{"compound": "La6SnGe2", "space_group": "Immm, #71", "method": "DFT (r2SCAN)", "total magnetic moment per atom [μB per atom]": 0.26}
{"compound": "Bi6RuO12", "space_group": "P-1, #2", "method": "DFT (r2SCAN)", "total magnetic moment per atom [μB per atom]": 0.00}
{"compound": "Cu3TiO4", "space_group": "P2_1/c, #14", "method": "r2SCAN+U", "total magnetic moment per atom [μB per atom]": 0.00}
{"compound": "InBrF2", "space_group": "Imma, #74", "method": "r2SCAN+rVV10", "total magnetic moment per atom [μB per atom]": 0.00}
{"compound": "Ac3Ru2O10", "space_group": "C2/m, #12", "method": "DFT (r2SCAN)", "total magnetic moment per atom [μB per atom]": 0.00}
{"compound": "Y3MgNi2Rh3", "space_group": "I4mm, #107", "method": "DFT (r2SCAN)", "remark": "the magnetic order is undecided", "total magnetic moment per atom [μB per atom]": 0.07}
{"compound": "Ba2YCo2F11", "space_group": "P3_2, #145", "method": "r2SCAN+U", "total magnetic moment per atom [μB per atom]": 0.00}
{"compound": "Na6Cd2O2(O2)3", "space_group": "P-6m2, #187", "method": "r2SCAN+rVV10", "total magnetic moment per atom [μB per atom]": 0.00}
{"compound": "CsNiNpSe3", "space_group": "P21/m", "method": "r2SCAN+rVV10", "total magnetic moment per atom [μB per atom]": 0.00}
{"compound": "Hf4Mo2GaC5", "space_group": "P6_3/mmc, #194", "method": "DFT (r2SCAN)", "total magnetic moment per atom [μB per atom]": 0.00}
{"compound": "Ag3CuRu2", "space_group": "Amm2, #38", "system": "+0.75% isotropic strain within the (001) plane", "method": "DFT (r2SCAN)", "total magnetic moment per atom [μB per atom]": 0.66}
{"compound": "La4PdSi3", "space_group": "Pmm2, #25", "method": "DFT (r2SCAN)", "remark": "the magnetic order is undecided", "total magnetic moment per atom [μB per atom]": 0.01}
{"compound": "NiPt2Cu2", "space_group": "C2/m, #12", "method": "DFT (r2SCAN)", "total magnetic moment per atom [μB per atom]": 0.23}
{"compound": "Sr12As5N2", "space_group": "C2/m, #12", "method": "r2SCAN+rVV10", "total magnetic moment per atom [μB per atom]": 0.15}
{"compound": "VCoGe", "space_group": "Pnma, #62", "method": "DFT (r2SCAN)", "total magnetic moment per atom [μB per atom]": 0.00}
{"compound": "Ti2Mn2Rh2GaAl", "space_group": "P-4m2, #115", "method": "DFT (r2SCAN)", "total magnetic moment per atom [μB per atom]": 0.00}